We ran r²SCAN+rVV10 on K(110) on HfN(001) (rock salt structure) and found that its work of separation is 0.46 J/m², its work of adhesion (at most twice the metal's surface energy) is 0.26 J/m², its contact angle is 0 degrees and its spacing is 3.41 Å. When AlInN$_{2}$ (010) [wurtzite (10-10)] covered by Pd$_{5}$B$_{2}$ (100) is calculated with r²SCAN+rVV10 (remark: this method failed a lab check: work of separation), the work of separation is 2.57 J/m². When YP (100) covered by MgB$_{2}$ (10$\bar{1}$1) is calculated with r²SCAN+rVV10, the work of separation is 1.57 J/m², the shortest distance across is 2.03 Å and the contact potential is -0.419 eV. We ran r²SCAN+rVV10 on I41/amd YSi2(001) on I41/amd TiO2(112) (remark: this method failed a lab check: work of separation) and found that its work of separation is 0.941 J/m².